Reported measurements

ZrZn2 (Fd-3m, cubic Laves, MgCu2 type, zero magnetic field) was studied experimentally, and its Sommerfeld coefficient equals 38.1 mJ/(mol K²).
As measured, LaNi5 (from data at 1.6-4.2 K) is found to have a Sommerfeld coefficient of 34.32 mJ/(mol K²).
As measured, Nb0.765Sn0.235 is found to have a Sommerfeld coefficient of 12.3 mJ/(mol K²).
As measured, Li2IrSi3 (P31c, trigonal) is found to have a Sommerfeld coefficient of 5.298 mJ/(mol K²).
YBa2Cu3O7 (nominal O7-δ) was studied experimentally, and its Sommerfeld coefficient equals 21 mJ/(mol K²).
LaRu4P12 was studied experimentally, and its Sommerfeld coefficient equals 44.4 mJ/(mol K²).
As measured, PrRu4Sb12 (filled skutterudite, approximate) is found to have a Sommerfeld coefficient of 59 mJ/(mol K²).
CeRuSn3 (Pm-3n, Pr3Rh4Sn13 type, approximate maximum of C/T, heavy fermion, 0.6 K) was studied experimentally, and its Sommerfeld coefficient equals 1400 mJ/(mol K²).
As measured, CeNiSn (zero field, C/T extrapolated linearly to 0 K from 0.3-0.8 K, pseudogap state) is found to have a Sommerfeld coefficient of 57 mJ/(mol K²).
As measured, CeNi2Si2 is found to have a Sommerfeld coefficient of 33 mJ/(mol K²).
Cd (P63/mmc, hcp) was studied experimentally, and its Sommerfeld coefficient equals 0.7 mJ/(mol K²).
Ti0.1Nb0.9 was studied experimentally, and its Sommerfeld coefficient equals 10.33 mJ/(mol K²).
As measured, CeRu2Si2 (C/T extrapolated to 0 K) is found to have a Sommerfeld coefficient of 360 mJ/(mol K²).
As measured, USb2 (P4/nmm, powder) is found to have a Sommerfeld coefficient of 12.48 mJ/(mol K²).
Pb was studied experimentally, and its Sommerfeld coefficient equals 3 mJ/(mol K²).
As measured, Sn (tetragonal) is found to have a Sommerfeld coefficient of 1.78 mJ/(mol K²).
HfC was studied experimentally, and its Sommerfeld coefficient equals 0.75 mJ/(mol K²).
Y was studied experimentally, and its Sommerfeld coefficient equals 8.37 mJ/(mol K²).
CeNi (low-temperature value) was studied experimentally, and its Sommerfeld coefficient equals 65 mJ/(mol K²).
Li2Pd3B (P4332, cubic P4_332) was studied experimentally, and its Sommerfeld coefficient equals 9 mJ/(mol K²).
As measured, Os is found to have a Sommerfeld coefficient of 2.34 mJ/(mol K²).
As measured, Pb is found to have a Sommerfeld coefficient of 3.1 mJ/(mol K²).
URu2Si2 (low-temperature value, below 17.5 K transition) was studied experimentally, and its Sommerfeld coefficient equals 70 mJ/(mol K²).
As measured, V is found to have a Sommerfeld coefficient of 9.3 mJ/(mol K²).
As measured, Nb0.982O0.018 is found to have a Sommerfeld coefficient of 6.86 mJ/(mol K²).
U (orthorhombic) was studied experimentally, and its Sommerfeld coefficient equals 10.3 mJ/(mol K²).
UNiGa (unchanged by magnetic field across metamagnetic transition) was studied experimentally, and its Sommerfeld coefficient equals 40.8 mJ/(mol K²).
HfN (nearly stoichiometric composition) was studied experimentally, and its Sommerfeld coefficient equals 2.72 mJ/(mol K²).
Sr was studied experimentally, and its Sommerfeld coefficient equals 3.65 mJ/(mol K²).
As measured, Ta (normal state, critically selected value) is found to have a Sommerfeld coefficient of 6 mJ/(mol K²).
CeB6 was studied experimentally, and its Sommerfeld coefficient equals 300.3 mJ/(mol K²).
USn3 was studied experimentally, and its Sommerfeld coefficient equals 170 mJ/(mol K²).